At the DFT (r2SCAN) level, Ti4BBi2 in I4/mcm shows an occupation n_6p per Bi atom of 3.7 and a band center ε_6p − E_F of occupied Bi states of -3.09 eV.
According to DFT (r2SCAN), GaPt4Mg3 in I4/mmm, #139 has an occupation n_5d per Pt atom of 9.3, a band center ε_5d − E_F of occupied Pt states of -3.61 eV, an occupation n_4s per Ga atom of 1.3, a band center ε_4s − E_F of occupied Ga states of -7.47 eV, an occupation n_4p per Ga atom of 2.6 and a band center ε_4p − E_F of occupied Ga states of -4.50 eV.
At the r2SCAN+U level, Np2RbF8 in C2/m, #12 shows an occupation n_2p per F atom of 5.5 and a barycentre of the filled part of the F 2p band referenced to the valence band edge E_v of -5.41 eV.
According to DFT (r2SCAN), Ga12Rh6Ba in R-3m, #166 has an occupation n_5p per Ba atom of 5.9, a band center ε_5p − E_F of occupied Ba states of -13.79 eV, an occupation n_4d per Rh atom of 8.4, a band center ε_4d − E_F of occupied Rh states of -2.59 eV, an occupation n_4s per Ga atom of 1.1 and a band center ε_4s − E_F of occupied Ga states of -6.55 eV.